Simulation summary

[DFT (r2SCAN)] Sc2CaO4(001) surface in Pnma: surface ionization energy = 5.98 eV
[hybrid DFT (HSE06)] CoSi3P3(100) surface in P2_1, top layer a half layer of Si, then P, from the bulk band edges: surface ionization energy = 5.80 eV
[hybrid DFT (HSE06)] alpha-VO(TeO3) in P21/c, (010) surface, ending in O over V, Te and O, from the bulk band edges: surface ionization energy = 7.42 eV
[DFT (PBEsol)] Li2RbF3(100) surface in I4/mmm, 9.6 Å thick: surface ionization energy = 6.85 eV
[r2SCAN+U] SnMnO4(11-1) surface in P2_1/c: surface ionization energy = 7.26 eV
[DFT (r2SCAN)] CsCN5(011) surface in P2_1/c, top layer N, then CsN, from the bulk band edges: surface ionization energy = 5.99 eV
[DFT (r2SCAN)] TiGeO4(100) surface in Cmmm: surface ionization energy = 7.82 eV
[r2SCAN+rVV10] PdK2Br4(100) surface in P4/mmm, top layer a half layer of K, then 2 Br, from the bulk band edges: surface ionization energy = 4.78 eV
[r2SCAN+rVV10] Ag3NbS4 in P-43m, (100) surface: surface ionization energy = 4.67 eV
[hybrid DFT (HSE06)] orthorhombic CsPbBr3 in Pnma, (001) surface, ending in half a plane of Br over Pb, from the bulk band edges: surface ionization energy = 6.87 eV [measured: CsPbBr3 (Pnma): surface ionisation energy 5.91 eV (film, UPS)]
[r2SCAN+U] MoGaO4(110) surface in I4_1md, top layer 2 O, then GaMo, from the bulk band edges: surface ionization energy = 7.05 eV
[hybrid DFT (HSE06)] Ta2O5 in Pbam, (100) surface, ending in O over Ta, from the bulk band edges: surface ionization energy = 8.04 eV
[DFT (r2SCAN)] LiN3(100) surface in C2/m, top layer N, then LiN, from the bulk band edges: surface ionization energy = 6.28 eV
[hybrid DFT (HSE06)] MgB2C2 in Cmce, (112) surface, ending in half a plane of B4C2 over C, from the bulk band edges: surface ionization energy = 4.76 eV
[r2SCAN+rVV10] WMoSe4 in P-6m2, (0001) surface, ending in Se over W, from the bulk band edges: surface ionization energy = 5.10 eV
[hybrid DFT (HSE06)] C6H12CaMnO12(11-1) surface in C2/c, top layer H (out of CaCH2O), then O, HO (out of H2O), H (out of H2O), CaCHO (out of CaCH2O) and HO, from the bulk band edges: surface ionization energy = 6.59 eV
[hybrid DFT (HSE06)] Ba2SiTe2S2(10-1) surface in P2_1/m, top layer Ba, then Te, from the bulk band edges: surface ionization energy = 4.43 eV
[hybrid DFT (HSE06)] IrSnCuS4(101) surface in Imma, top layer a half layer of Sn, then Cu, from the bulk band edges: surface ionization energy = 5.46 eV
[hybrid DFT (HSE06)] AgNiS2O8(010) surface in P-1, top layer O (out of SO), then S (out of SO) and O, from the bulk band edges: surface ionization energy = 10.22 eV
[hybrid DFT (HSE06)] ordered Mg0.75Hg0.25Te(210) surface in P-43m, top layer a half layer of Mg, then a half layer of Te, Mg (out of MgHg) and 2 Te, from the bulk band edges: surface ionization energy = 6.41 eV
[hybrid DFT (HSE06)] Ag4SiO4(100) surface in P4_2/n, top layer Ag (out of AgO), then O (out of AgO), Ag, O, Si, O, Ag, AgO, AgO and Ag, from the bulk band edges: surface ionization energy = 5.86 eV
[r2SCAN+rVV10] ordered Hg0.5Zn0.5Se0.75S0.25(010) surface in Pc: surface ionization energy = 5.76 eV
[DFT (r2SCAN)] ordered Hf0.875Zr0.125O2(001) surface in P-1, top layer 2 O, then HfZr, from the bulk band edges: surface ionization energy = 6.87 eV
[r2SCAN+U] CaV3O7 in Pnma, (201) surface, ending in O (out of VO) over O, CaO2, CaVO2, V (out of VO) and 2 O, from the bulk band edges: surface ionization energy = 5.62 eV
[DFT (r2SCAN)] rutile-type CoF2(110) surface: surface ionization energy = 5.91 eV
[hybrid DFT (HSE06)] chalcopyrite ZnSiAs2(110) surface in I-42d, top layer ZnSiAs2, then ZnSiAs2, from the bulk band edges: surface ionization energy = 5.40 eV
[hybrid DFT (HSE06)] Sc3MnAg3S8(0001) surface in R-3m, top layer a half layer of Ag, then 4 S, from the bulk band edges: surface ionization energy = 4.84 eV
[hybrid DFT (HSE06)] ZrOS(111) surface in P2_13, top layer 3 S, then 3 Zr, from the bulk band edges: surface ionization energy = 7.54 eV
[r2SCAN+U] UMnBa2O6(100) surface in Fm-3m, top layer a half layer of Ba2O2, then MnUO4, from the bulk band edges: surface ionization energy = 2.82 eV
[hybrid DFT (HSE06)] Dion–Jacobson Nb2LaRbO7(010) surface in Imma, top layer a half layer of Rb, then O, from the bulk band edges: surface ionization energy = 5.52 eV
[DFT (r2SCAN)] wurtz-kesterite ZnCu2SiS4(010) surface: surface ionization energy = 5.25 eV
[r2SCAN+rVV10] Sb2TeSe2(010) surface in Pnma: surface ionization energy = 5.22 eV